{"compound": "SmPtGa", "space_group": "Pnma", "method": "r2SCAN meta-GGA", "density of states at the Fermi energy [per eV per atom]": 0.53}
{"compound": "RhMoO4", "space_group": "Cmmm, no. 65", "method": "r2SCAN+U", "shear modulus [GPa]": 105, "E [GPa]": 279}
{"compound": "Rb2NaCaCl5", "space_group": "Cmcm, no. 63", "method": "HSE06 hybrid DFT", "calculated smallest direct gap [eV]": 6.15, "calculated band gap with SOC [eV]": 6.14}
{"compound": "Ba2SrGe6", "space_group": "Immm, no. 71", "method": "r2SCAN meta-GGA", "Sr quadrupolar coupling constant C_Q (absolute value) [MHz]": 6.54, "Sr NQR frequency ν_NQR (highest line) [MHz]": 1.09}
{"compound": "NiRh6Ir2", "space_group": "P-1, no. 2", "method": "r2SCAN meta-GGA", "Ni 3d orbital occupancy per atom": 8.7, "mean energy of the filled nickel 3d states measured from the Fermi level [eV]": -2.16, "Rh 4d orbital occupancy per atom": 8.2, "mean energy of the filled rhodium 4d states measured from the Fermi level [eV]": -3.21, "Ir 5d orbital occupancy per atom": 7.8, "mean energy of the filled iridium 5d states measured from the Fermi level [eV]": -3.75}
{"compound": "VPdS2", "space_group": "R-3m, no. 166", "method": "DFT (PBEsol)", "formation energy from the elements [eV atom⁻¹]": -0.79}
{"compound": "FeNi3Si2", "space_group": "P-6m2, no. 187", "method": "DFT (PBEsol)", "formation energy from the elements [eV atom⁻¹]": -0.49}
{"compound": "Fm-3m La(110) covered by Fdd2 Y3Ge5(001)", "method": "r2SCAN+rVV10", "interface separation energy [J/m^2]": 2.46, "shortest distance across the interface [Å]": 2.80, "Φ(Y3Ge5) − Φ(La) [eV]": 1.48}
{"compound": "NiCuAg3", "space_group": "Cm", "method": "DFT (PBEsol)", "minimum optical phonon frequency ω_min at the Γ point (imaginary modes negative) [cm^-1]": 106.8}
{"compound": "InGa2NpCl6", "space_group": "R3", "method": "HSE06 hybrid DFT", "calculated smallest direct gap [eV]": 3.41}
{"compound": "Mg2SbAs3", "space_group": "Cmc21, no. 36", "system": "at 2 GPa", "method": "M08-HX", "calculated E_g [eV]": 3.13}
{"compound": "BaLaMg4", "space_group": "F-43m, no. 216", "method": "r2SCAN meta-GGA", "distance between nearest magnesium atoms [Å]": 3.16, "minimum La–Mg interatomic distance [Å]": 3.75, "minimum Ba–Mg interatomic distance [Å]": 3.76}
{"compound": "Ag2HgGeS4", "space_group": "I-42m, no. 121", "system": "Al dopant on a Ge site", "method": "r2SCAN with HSE06 band edges", "remark": "further charges may be stable", "E(+1/−1) - E_VBM [eV]": 0.05, "E_CBM - E(+1/−1) [eV]": 1.18}
{"compound": "Zr3RhPdAuZn3", "space_group": "P-6, no. 174", "method": "r2SCAN meta-GGA", "Zr 4d orbital occupancy per atom": 3.2, "mean energy of the filled zirconium 4d states measured from the Fermi level [eV]": -2.25, "Rh 4d orbital occupancy per atom": 8.3, "mean energy of the filled rhodium 4d states measured from the Fermi level [eV]": -3.15, "Pd 4d orbital occupancy per atom": 9.2, "mean energy of the filled palladium 4d states measured from the Fermi level [eV]": -3.79}
{"compound": "Sr3Cr2MoO9 (01-11) surface", "space_group": "P-3m1, no. 164", "system": "outermost layer Cr2MoO6, subsurface Sr3O3, from the bulk band edges", "method": "r2SCAN+U", "surface EA [eV]": 3.93}
{"compound": "Mg5ZnO6", "space_group": "C2/m, no. 12", "system": "Mg vacancy defect, site 4g at 0 0.33 0, in the growth that favours it most", "method": "r2SCAN with HSE06 band edges", "remark": "further charges may be stable", "defect formation energy at mid-gap [eV]": 0.64}
{"compound": "R-3 La4Ti3O12(01-12) covered by P42/mnm ZnF2(101), coincidence cell 2", "method": "r2SCAN+rVV10", "interface separation energy [J/m^2]": 1.68, "shortest distance across the interface [Å]": 1.92, "interface dipole Δ [eV]": 3.04}
{"compound": "SrZr2Se4", "space_group": "Cmcm", "method": "r2SCAN+rVV10", "Zr quadrupolar coupling constant C_Q (absolute value) [MHz]": 13.1, "Zr NQR frequency ν_NQR (highest line) [MHz]": 3.68}
{"compound": "LaCuGe", "space_group": "P63/mmc, no. 194", "method": "r2SCAN meta-GGA", "formation energy from the elements [eV atom⁻¹]": -0.76}
{"compound": "RhIr(BO3)2", "space_group": "R-3, no. 148", "method": "r2SCAN meta-GGA", "average Bader charge of Rh [e]": 1.46, "average Bader charge of Ir [e]": 1.61, "average Bader charge of B [e]": 2.42, "average Bader charge of O [e]": -1.32}
{"compound": "chalcopyrite CuGaS2", "space_group": "I-42d", "method": "r2SCAN0", "shear modulus (isotropic average) [GPa]": 39.2, "effective isotropic Young modulus Y [GPa]": 102, "polycrystalline Poisson's ratio ν": 0.300, "C11 [GPa]": 116, "C12 [GPa]": 66.6, "C13 [GPa]": 70.0}
{"compound": "MgAl2Te3Se", "space_group": "P1, no. 1", "method": "r2SCAN and r2SCAN+rVV10", "remark": "signs depend on the cell's orientation", "r43 [pm/V]": 0.56, "r22 [pm/V]": 0.53, "r32 [pm/V]": 0.44, "r42 [pm/V]": 0.43, "r53 [pm/V]": 0.28, "r31 [pm/V]": 0.27}
{"compound": "SbO(AsO4)", "space_group": "P212121, no. 19", "system": "at 300 K", "method": "r2SCAN meta-GGA", "percentage ratio of third-order to harmonic forces under classical thermal sampling": 14, "four-phonon percentage of the total scattering rate of heat-carrying phonons": 10, "tunnelling contribution as a percentage of thermal conductivity": 4}
{"compound": "NaTlF4", "space_group": "P4/mmm, no. 123", "method": "r2SCAN meta-GGA", "energy above the ground-state hull [meV atom⁻¹]": 0.0, "cohesion energy [eV atom⁻¹]": 3.49, "mass density [g/cm³]": 6.51, "formation enthalpy with spin-orbit coupling [eV atom⁻¹]": -2.353}